Simulation summary

Q: What does PBE give for Ag3Cl2Br (P-6m2, no. 187)?
A: The volume of the unit cell (6 atoms) is 139.9 Å³.

Q: What does PBE give for In3Ga4As3Sb4 (R3m, no. 160)?
A: The unit cell volume (hexagonal axes, Z = 3) is 1256 Å³.

Task: estimate the r2SCAN+U result for MgAl4V3O4(BO3)4 (Pm).
Answer: unit-cell volume (28 atoms) 256.2 Å³

Task: estimate the rev-vdW-DF2 result for MgCuO2 (I4mm).
Answer: unit cell volume (Z = 2) 107.3 Å³

Q: What does PBEsol give for CaCd3 (Pm-3m, no. 221)?
A: The volume of the unit cell is 94.60 Å³, the number of formula units Z is 1 and the volume per atom is 23.65 Å³.

Q: What does rSCAN give for LiGaS2 (I-42d, no. 122)?
A: The cell volume V is 318.1 Å³, the number of formula units Z is 4 and the volume per atom is 19.88 Å³.

Task: estimate the r2SCAN result for Al2AsSb (P-4m2, no. 115).
Answer: unit-cell volume 104.1 Å³ and number of formula units Z 1

Q: What does r2SCAN give for TaNb3 (Pm-3n, no. 223)?
A: The cell volume is 148.1 Å³ and the number of formula units Z is 2.